DFT results

LiAu3Ga3 [R-3] was studied in r²SCAN, where its volume of the conventional unit cell (hexagonal axes, 42 atoms) equals 763.6 Å³ and its volume per atom equals 18.18 Å³.
Within r²SCAN, Sr3Au6Ge2Si [P-3m1] is found to have a volume of the conventional unit cell of 298.0 Å³ and a number of atoms in the cell of 12.